## monoclinic Cs2NpPu2Se6 (space group C2/m, monoclinic)
r2SCAN+rVV10 results
cell volume: 788.5 Å³
number of atoms in the cell: 22
volume per atom: 35.84 Å³

## triclinic AlTiBO5 (space group P-1, triclinic)
r2SCAN+U results
cell volume: 283.8 Å³
number of atoms in the cell: 32

## SnO2 (space group P42/nmc)
HSE06+D3 results
cell volume: 66.42 Å³
number of formula units Z: 2

## 4H-ZnSe
PBEsol results
cell volume (8 atoms): 179.3 Å³
volume per atom: 22.41 Å³

## zinc-blende GaSb (space group F-43m, cubic)
LDA results
cell volume (Z = 4): 225.5 Å³

## α-ZrNCl
rev-vdW-DF2 results
cell volume: 118.8 Å³
number of formula units Z: 2

## monoclinic AlI3 (space group P21/c, monoclinic)
r2SCAN+rVV10 results
cell volume (Z = 4): 654.9 Å³

## Mn2Si (space group P63/mmc)
r2SCAN results
cell volume: 75.78 Å³
number of formula units Z: 2
volume per atom: 12.63 Å³

## monoclinic C7H5P (space group Pc, monoclinic)
r2SCAN+D3(BJ) results
cell volume (26 atoms): 309.3 Å³
volume per atom: 11.90 Å³

## orthorhombic Cu2BiSbS2Cl4 (space group Amm2, orthorhombic)
r2SCAN results
cell volume: 438.8 Å³
number of formula units Z: 2

## tetragonal LiCo4PBi2 (space group P4/mmm, tetragonal)
WC results
remark: doubtful
cell volume: 152.6 Å³
number of formula units Z: 1
volume per atom: 19.08 Å³

## W3P (space group I-42m)
r2SCAN results
cell volume: 465.3 Å³
number of formula units Z: 8
volume per atom: 14.54 Å³